Computed values

Calculations on CsRb2SbCl6 (space group R3) with r2SCAN+rVV10 yield a ⟨V_Bader⟩(Cs) of 38.0 Å3, a ⟨V_Bader⟩(Rb) of 28.8 Å3, a ⟨V_Bader⟩(Sb) of 19.1 Å3 and a ⟨V_Bader⟩(Cl) of 36.7 Å3. With r2SCAN meta-GGA, we obtain for Ba3Ir4In4 (space group I-43m) a ⟨V_Bader⟩(Ba) of 27.7 Å3, a ⟨V_Bader⟩(Ir) of 25.0 Å3 and a ⟨V_Bader⟩(In) of 25.4 Å3. With r2SCAN meta-GGA, we obtain for ScCu8Au3 (space group P3m1) a ⟨V_Bader⟩(Sc) of 10.3 Å3, a ⟨V_Bader⟩(Cu) of 11.8 Å3 and a ⟨V_Bader⟩(Au) of 19.4 Å3. Calculations on Nb3InSn (space group P21/m) with r2SCAN meta-GGA yield a ⟨V_Bader⟩(Nb) of 17.8 Å3, a ⟨V_Bader⟩(In) of 20.8 Å3 and a ⟨V_Bader⟩(Sn) of 22.6 Å3. With r2SCAN+rVV10, we obtain for Sb2S6O21 (space group P-1) a ⟨V_Bader⟩(Sb) of 16.4 Å3, a ⟨V_Bader⟩(S) of 3.7 Å3 and a ⟨V_Bader⟩(O) of 15.2 Å3. Calculations on KSr2AtO6 (space group R-3) with r2SCAN meta-GGA yield a ⟨V_Bader⟩(K) of 17.8 Å3, a ⟨V_Bader⟩(Sr) of 18.6 Å3, a ⟨V_Bader⟩(At) of 11.1 Å3 and a ⟨V_Bader⟩(O) of 16.6 Å3. Calculations on RbAsTe2 (space group P1) with r2SCAN+rVV10 yield a ⟨V_Bader⟩(Rb) of 32.3 Å3, a ⟨V_Bader⟩(As) of 23.3 Å3 and a ⟨V_Bader⟩(Te) of 46.8 Å3. With r2SCAN meta-GGA, we obtain for RbLiSi2O5 (space group P21) a ⟨V_Bader⟩(Rb) of 25.7 Å3, a ⟨V_Bader⟩(Li) of 3.0 Å3, a ⟨V_Bader⟩(Si) of 2.8 Å3 and a ⟨V_Bader⟩(O) of 17.5 Å3. With r2SCAN meta-GGA, we obtain for Sc2MnGa8 (space group P4/mmm) a ⟨V_Bader⟩(Sc) of 11.2 Å3, a ⟨V_Bader⟩(Mn) of 13.0 Å3 and a ⟨V_Bader⟩(Ga) of 18.6 Å3. With r2SCAN meta-GGA, we obtain for Zr2AuC (space group Cmcm) a ⟨V_Bader⟩(Zr) of 13.7 Å3, a ⟨V_Bader⟩(Au) of 24.6 Å3 and a ⟨V_Bader⟩(C) of 14.6 Å3. Calculations on CaAl3AmO7 (space group P21) with r2SCAN meta-GGA yield a ⟨V_Bader⟩(Ca) of 12.7 Å3, a ⟨V_Bader⟩(Al) of 3.5 Å3, a ⟨V_Bader⟩(Am) of 17.8 Å3 and a ⟨V_Bader⟩(O) of 16.1 Å3. Calculations on Ti6C4Bi (space group Cmcm) with r2SCAN meta-GGA yield a ⟨V_Bader⟩(Ti) of 9.5 Å3, a ⟨V_Bader⟩(C) of 13.8 Å3 and a ⟨V_Bader⟩(Bi) of 27.9 Å3. With r2SCAN meta-GGA, we obtain for La7Ga3N2 (space group Cmmm) a ⟨V_Bader⟩(La) of 25.0 Å3, a ⟨V_Bader⟩(Ga) of 37.0 Å3 and a ⟨V_Bader⟩(N) of 14.2 Å3. With r2SCAN+rVV10, we obtain for germanium monosulfide (GeS) (space group P4/nmm) a ⟨V_Bader⟩(Ge) of 17.5 Å3 and a ⟨V_Bader⟩(S) of 23.8 Å3. With r2SCAN meta-GGA, we obtain for americium (Am) (space group P63/mmc) a ⟨V_Bader⟩(Am) of 33.8 Å3. Calculations on Ba2Sc2O5 (space group Pbam) with r2SCAN meta-GGA yield a ⟨V_Bader⟩(Ba) of 23.2 Å3, a ⟨V_Bader⟩(Sc) of 9.4 Å3 and a ⟨V_Bader⟩(O) of 15.1 Å3. Calculations on CuClF2 (space group P-1) with r2SCAN+rVV10 yield a ⟨V_Bader⟩(Cu) of 10.0 Å3, a ⟨V_Bader⟩(Cl) of 27.3 Å3 and a ⟨V_Bader⟩(F) of 13.8 Å3. With r2SCAN+rVV10, we obtain for Cu2MnSiTe4 (space group I-42m) a ⟨V_Bader⟩(Cu) of 16.7 Å3, a ⟨V_Bader⟩(Mn) of 17.2 Å3, a ⟨V_Bader⟩(Si) of 17.1 Å3 and a ⟨V_Bader⟩(Te) of 36.7 Å3. With r2SCAN meta-GGA, we obtain for ordered NaSe0.75S0.25 (space group P3m1) a ⟨V_Bader⟩(Na) of 9.8 Å3, a ⟨V_Bader⟩(Se) of 39.9 Å3 and a ⟨V_Bader⟩(S) of 36.5 Å3. With r2SCAN+rVV10, we obtain for (N2H6)Br2·2H2O (space group P21/c) a ⟨V_Bader⟩(N) of 12.5 Å3, a ⟨V_Bader⟩(H) of 2.2 Å3, a ⟨V_Bader⟩(O) of 17.9 Å3 and a ⟨V_Bader⟩(Br) of 40.1 Å3. Calculations on C20H18O2 (space group P-1) with r2SCAN+rVV10 yield a ⟨V_Bader⟩(C) of 9.9 Å3, a ⟨V_Bader⟩(H) of 6.3 Å3 and a ⟨V_Bader⟩(O) of 15.8 Å3. Calculations on SrRhAgP (space group P4/nmm) with r2SCAN meta-GGA yield a ⟨V_Bader⟩(Sr) of 19.8 Å3, a ⟨V_Bader⟩(Rh) of 16.5 Å3, a ⟨V_Bader⟩(Ag) of 27.3 Å3 and a ⟨V_Bader⟩(P) of 21.9 Å3. Calculations on Ca2Zn4InGe3 (space group P-4m2) with r2SCAN meta-GGA yield a ⟨V_Bader⟩(Ca) of 14.8 Å3, a ⟨V_Bader⟩(Zn) of 17.4 Å3, a ⟨V_Bader⟩(In) of 23.8 Å3 and a ⟨V_Bader⟩(Ge) of 25.2 Å3. With r2SCAN meta-GGA, we obtain for Mg2Ag2Sn (space group P4/mbm) a ⟨V_Bader⟩(Mg) of 6.6 Å3, a ⟨V_Bader⟩(Ag) of 28.2 Å3 and a ⟨V_Bader⟩(Sn) of 30.2 Å3. Calculations on Ca2NiP2 (space group C2/m) with r2SCAN meta-GGA yield a ⟨V_Bader⟩(Ca) of 13.7 Å3, a ⟨V_Bader⟩(Ni) of 16.8 Å3 and a ⟨V_Bader⟩(P) of 26.9 Å3. Calculations on La2YSc (space group C2/m) with r2SCAN meta-GGA yield a ⟨V_Bader⟩(La) of 34.9 Å3, a ⟨V_Bader⟩(Y) of 28.8 Å3 and a ⟨V_Bader⟩(Sc) of 30.7 Å3. Calculations on langasite-type Ba3Zn3(TeO6)(PO4)2 with r2SCAN meta-GGA yield a ⟨V_Bader⟩(Ba) of 24.5 Å3, a ⟨V_Bader⟩(Zn) of 10.3 Å3, a ⟨V_Bader⟩(P) of 2.9 Å3, a ⟨V_Bader⟩(Te) of 8.4 Å3 and a ⟨V_Bader⟩(O) of 15.1 Å3. Calculations on RbKF3 (space group Imma) with r2SCAN meta-GGA yield a ⟨V_Bader⟩(Rb) of 25.0 Å3, a ⟨V_Bader⟩(K) of 20.1 Å3 and a ⟨V_Bader⟩(F) of 17.5 Å3. With r2SCAN meta-GGA, we obtain for Ba5Mg18Si13 (space group P-62m) a ⟨V_Bader⟩(Ba) of 27.2 Å3, a ⟨V_Bader⟩(Mg) of 7.3 Å3 and a ⟨V_Bader⟩(Si) of 42.4 Å3. Calculations on ScNiSn (space group P-62m) with r2SCAN meta-GGA yield a ⟨V_Bader⟩(Sc) of 11.3 Å3, a ⟨V_Bader⟩(Ni) of 18.2 Å3 and a ⟨V_Bader⟩(Sn) of 23.1 Å3. Calculations on CrPt2Zn (space group I4/mmm) with r2SCAN meta-GGA yield a ⟨V_Bader⟩(Cr) of 9.8 Å3, a ⟨V_Bader⟩(Pt) of 18.5 Å3 and a ⟨V_Bader⟩(Zn) of 10.5 Å3. With r2SCAN meta-GGA, we obtain for Bi2CrO6 (space group P42/mnm) a ⟨V_Bader⟩(Bi) of 14.2 Å3, a ⟨V_Bader⟩(Cr) of 7.7 Å3 and a ⟨V_Bader⟩(O) of 13.3 Å3.